Computed values

* Nb3V3Ir2 in Pmm2, orthorhombic, 193Ir Mössbauer spectrum: r²SCAN average isomer shift relative to Ir metal 1.97 mm/s
* ordered Mg0.75Cd0.25Te in P-43m, cubic, aluminum on the magnesium site (Al_Mg), at the allowed chemical potentials that minimize its formation energy: r2SCAN+rVV10 with HSE06 band edges formation energy with the Fermi level at midgap 0.05 eV
* V2CoGe in P21/m, monoclinic: r²SCAN EFG Vzz (Co) -2.96 ×10²¹ V/m², η of the EFG at Co 0.71, magnitude of e²qQ/h at the Co site 30.1 MHz, highest NQR transition frequency for Co 6.10 MHz, EFG Vzz (Ge) 4.50 ×10²¹ V/m², η of the EFG at Ge 0.43
* BaCr(PO4)2 in P-3: r2SCAN+U ΔEf -2.67 eV/atom
* RbNaPuCl6 in P-31c, trigonal: r2SCAN+U magnitude of e²qQ/h at the Na site 0.446 MHz, highest NQR transition frequency for Na 0.232 MHz, EFG Vzz (Cl) 5.93 ×10²¹ V/m², η of the EFG at Cl 0.31, magnitude of e²qQ/h at the Cl site 11.7 MHz, highest NQR transition frequency for Cl 5.95 MHz
* ScMg11 in P-62m, no spin: r²SCAN ΔEf 0.01 eV/atom
* Fr2MnCl6 in Fm-3m, cubic: r2SCAN+U+rVV10 mean Mn spin moment together with the spin it induces in its surroundings 3 Bohr magnetons
* C14H12N2O4 in P-1, triclinic, at 6 GPa: r2SCAN+D3(BJ) lowest optical-branch frequency at the BZ center (negative for an imaginary mode) 89.07 cm-1
* tetragonal CsAuCl3 perovskite in I4/mmm, tetragonal, electrons: HSE06 with spin–orbit coupling Seebeck coefficient α for a doping density of 1e+18/cm³ at 600 K -592 μV/K, Seebeck coefficient α for a doping density of 1e+19/cm³ at 600 K -394 μV/K, Seebeck coefficient α for a doping density of 1e+20/cm³ at 600 K -198 μV/K, Seebeck coefficient α for a doping density of 1e+21/cm³ at 600 K -41 μV/K
* Ce2HfO6 in P-3m1, trigonal, uniaxial [0001] strain of -1%: SevenNet-0+D3(BJ) (machine-learned potential) atomic volume 12.4 Å³/atom
* C7H12O10PbS in P-1, triclinic: HSE06 computed band-gap energy 4.32 eV
* In5AtBr4 in C2/m, monoclinic: r2SCAN+rVV10 minimum indium–bromine bond distance d_min 2.97 Å, minimum indium–astatine bond distance d_min 3.41 Å
* amorphous TiO2, interstitial Na, mean over sites: HSE06 (remark: this method failed its lab check; a learned potential made the glass; the carrier often lies away from the defect) E(1+/0) - E_VBM 3.55 eV, E_CBM - E(1+/0) 0.69 eV
* Cs2PbClBr5 in I4mm, tetragonal: PBEsol (remark: doubtful: the gap is so narrow that the bands may be inverted) hole eff. mass (directional harmonic avg.) 1.075 m0
* ordered Ba1.5Sr0.5Zn in P4mm, tetragonal: r2SCAN+rVV10 compression modulus 16 GPa
* ScNiCu in I4mm, tetragonal, platinum on the copper site (Pt_Cu), 1/9 substitution: r²SCAN energy of substitution -1.34 eV